Compound, Space group, Functional, Result
cerium actinium uranium oxide (Ce2AcUO8), Pmmm, r²SCAN+U, maximum spin moment within an atomic sphere 0.88 μB
intermetallic MnPt4CuGa2, P4/mmm, r2SCAN, maximum spin moment within an atomic sphere 3.97 μB
Fe3Rh12Zn, P4/mmm, r2SCAN, maximum spin moment within an atomic sphere 3.36 μB
strontium copper tantalum oxide (Sr3CuTa2O9), C2/m, r²SCAN+U, maximum spin moment within an atomic sphere 0.75 μB
intermetallic La12Fe6In, Im-3, r2SCAN, maximum spin moment within an atomic sphere 2.37 μB
CuTa2O6, C2/m, r²SCAN+U, maximum spin moment within an atomic sphere 0.74 μB
intermetallic Ca3Co4Ga4, I-43m, r2SCAN, maximum spin moment within an atomic sphere 1.37 μB; average spin splitting in the highest 1 eV of occupied states 0.077 eV; avg. spin splitting (CBM to CBM + 1 eV) 0.095 eV; relative energy of the lowest-lying non-altermagnetic spin structure (lowest altermagnet taken as zero) 4.9 meV per magnetic atom